Crystal  Space group  Theory  Result
Bi1 O2 Y2  I4/mmm  TM  unit-cell volume 198.6 Å³; number of atoms in the cell 10
TmMn6GaGe5  Cmm2  DFT (r2SCAN)  unit-cell volume 396.8 Å³; number of formula units Z 2
Au1 I1 Te1  P2₁/c  DFT (PBEsol)  unit-cell volume 393.0 Å³; number of atoms in the cell 12
Mg2Zr2Zn  I4/mmm  r2SCAN+D3(BJ)  unit-cell volume (Z = 2) 201.3 Å³
Ge2 Sn1  Imm2  DFT (PBE)  unit-cell volume 333.8 Å³; number of atoms in the cell 12
BaTa₂O₆ (barium metatantalate)  P3̄1m  DFT (r2SCAN)  unit-cell volume 140.9 Å³; number of atoms in the cell 9
Mg1 O4 Sn1 Zn1  Imma  MACE-MPA-0 (machine-learned potential)  unit-cell volume 330.2 Å³; number of formula units Z 4; volume per atom 11.79 Å³
La2 N6 Th1 V2  I4/mmm  DFT (r2SCAN)  unit-cell volume (22 atoms) 299.0 Å³
HfScInAl  I4/mmm  hybrid DFT (HSE06)  unit-cell volume (Z = 4) 326.7 Å³
As2 In5 P1 Sb2  Imm2  SOGGA  unit-cell volume 593.5 Å³; number of formula units Z 2
MnP-type platinum monogermanide  Pnma  DFT (r2SCAN)  unit-cell volume (Z = 4) 131.4 Å³
MgZrO₃ (magnesium zirconate)  R3c  hybrid DFT (HSE06)  unit-cell volume (hexagonal axes, 30 atoms) 343.5 Å³
Cd3 Se4 Te1 Zn2  Imm2  optB88-vdW  unit-cell volume 569.1 Å³; number of formula units Z 2; volume per atom 28.45 Å³
FeNi3CuAl3  P4mm  PET-OMat-S (machine-learned potential)  unit-cell volume 93.72 Å³; number of formula units Z 1; volume per atom 11.72 Å³
Co1 Si1 Y1  P4/nmm  mBEEF  unit-cell volume 104.4 Å³; number of formula units Z 2
pyrochlore lead pyrotantalate  -  DFT (PBE)  unit-cell volume (Z = 8) 1266 Å³; volume per atom 14.39 Å³